Q: What does DFT (r2SCAN) give for an indium–arsenic defect pair (In_Ge–As_Ge) in α-Ge?
A: The lowest energy found relative to the nearest pair (charge 0, 4.01 Å apart) is 0.38 eV, the lowest energy found relative to the nearest pair (charge 0, 4.71 Å apart) is 0.44 eV and the lowest energy found relative to the nearest pair (charge 0, 5.68 Å apart) is 0.46 eV.

Task: estimate the hybrid DFT (HSE06) result for C5H8N4O6 (P-1).
Answer: calculated least direct gap 3.19 eV and calculated band gap with spin-orbit coupling 3.17 eV

Q: What does DFT (r2SCAN) give for amorphous Co56Al19Ga14Zr11 (remark: a learned potential made the glass)?
A: The harmonic heat capacity (500 K) is 0.417 J/(g K) and the harmonic heat capacity (600 K) is 0.421 J/(g K).

Task: estimate the r2SCAN shifted to the HSE06 gap result for La4O7S3Si2 (I4_1/amd, #141).
Answer: refractive index at long wavelengths 2.14, electronic permittivity 4.58, refractive index at 589 nm 2.21, birefringence at long wavelengths 0.012, birefringence at 589 nm 0.012 and Abbe number 22

Task: estimate the r2SCAN+SOC result for AgPd2Zn (P4/mmm, #123) (optimized from a Cmmm geometry).
Answer: volume 15 Å³/atom

Task: estimate the r2SCAN+rVV10 result for C16H17ClO (P-1, #2).
Answer: mean Bader charge (C) 0.06 e, mean Bader charge (H) 0.03 e, mean Bader charge (O) -1.21 e and mean Bader charge (Cl) -0.26 e

Q: What does r2SCAN+rVV10 give for CuAsO3 (Pmma)?
A: The electrons per atom (filled shells, Cu 3d) is 9.3, the band centre from the Fermi level (filled shells, Cu 3d) is -2.62 eV, the electrons per atom (filled shells, As 4s) is 0.9, the band centre from the Fermi level (filled shells, As 4s) is -8.83 eV, the electrons per atom (filled shells, As 4p) is 1.4 and the band centre from the Fermi level (filled shells, As 4p) is -6.35 eV.

Q: What does DFT (r2SCAN) give for the Ga2Mg4Y (010) surface (Cmmm, #65)?
A: The adsorption energy of whole N2 in r2SCAN is -0.55 eV.

Q: What does r2SCAN + SOC give for S3SbSc (P2_1/m, #11) (remark: The undoped crystal's own electrons and holes change the coefficient by 10 μV/K or more up to 10¹⁸ per cm³ at 900 K, and the second set's often at heavier doping and lower temperature too. Those values hang on the gap, and on giving electrons and holes the same relaxation time. r2SCAN usually makes a gap too narrow. HSE06 gives these bands a gap of 1.31 eV)?
A: The undoped carriers of each sign (600 K) is 1.2e+16 per cm³ and the undoped carriers of each sign (900 K) is 4e+17 per cm³.

Task: estimate the r2SCAN+rVV10 result for C15H16F3NO4 (P-1, #2).
Answer: energy above hull 239 meV/atom, cohesive energy 4.85 eV/atom and density 1.54 g/cm³

Q: What does r2SCAN+rVV10 give for 1L-GaS contacted by Ru(10-11)?
A: The unrelaxed work of separation is 1.258 J/m², the spacing is 2.066 Å, the work function of the contact is 5.076 eV and the change of vacuum level on adding the sheet is -0.687 eV.

Task: estimate the PET-OMAD-S (machine-learned potential) result for AsGa2Sb (P3m1, #156).
Answer: lowest optical phonon at the zone centre (negative if imaginary) 34.63 cm⁻¹

Task: estimate the DFT (r2SCAN) result for Ag4Ca2Ga3Zn (P-4m2, #115).
Answer: absorption of a small sphere in water (400 to 700 nm) 33 μm²/μm³ and absorption of a small sphere in water (700 to 1350 nm) 3.0 μm²/μm³

Task: estimate the hybrid DFT (HSE06) result for B-phase O2V.
Answer: formation energy -2.6 eV/atom
As measured, V2O4 (alpha, P21/c) has a formation enthalpy of -1427.2 kJ/mol (298 K).

Q: What does r2SCAN+rVV10 give for Ba2PbPuS5 (Cmc2_1, #36)?
A: The nearest neighbours (Pu–S) is 2.67 Å, the nearest neighbours (Pb–S) is 2.71 Å and the nearest neighbours (Ba–S) is 3.11 Å.

Q: What does DFT (r2SCAN) give for CuMg6Rh5 (Immm, #71)?
A: The resistivity times mean free path along worst axis is 13.5 ×10⁻¹⁶ Ω m².